Computed values

With r²SCAN, we obtain for orthorhombic CaCu₆Zn₆ (Immm, #71) an unscreened Drude plasma energy of 5.64 eV, a minimum unscreened ħω_p over polarizations of 5.28 eV, a lowest plasmon energy ħω_pl of 11.61 eV, a LSPR quality factor −ε′/ε″ (λ = 633 nm) of 1.9, an opaque-surface solar absorptance α_sol of 19 % and a visible light transmittance of a 10 nm film of 31 %. With r²SCAN, we obtain for Mg3Cu8Ga (R3m) an unscreened Drude plasma energy of 6.07 eV, a minimum unscreened ħω_p over polarizations of 5.80 eV, a lowest plasmon energy ħω_pl of 11.98 eV, a LSPR quality factor −ε′/ε″ (λ = 633 nm) of 0.80, an opaque-surface solar absorptance α_sol of 22 % and a visible light transmittance of a 10 nm film of 29 %. Calculations on tetragonal SrRhCuGe₂ (I4̄m2, #119) with r²SCAN yield an unscreened Drude plasma energy of 5.07 eV, a minimum unscreened ħω_p over polarizations of 4.96 eV, a lowest plasmon energy ħω_pl of 14.20 eV, a LSPR quality factor −ε′/ε″ (λ = 633 nm) of 0.28, an opaque-surface solar absorptance α_sol of 42 % and a visible light transmittance of a 10 nm film of 50 %. Calculations on monoclinic Ca₂In₇Sn₂ (C2/m, #12) with r²SCAN yield an unscreened Drude plasma energy of 4.91 eV, a minimum unscreened ħω_p over polarizations of 4.61 eV, a lowest plasmon energy ħω_pl of 11.52 eV, a LSPR quality factor −ε′/ε″ (λ = 633 nm) of 1.1, an opaque-surface solar absorptance α_sol of 21 % and a visible light transmittance of a 10 nm film of 18 %.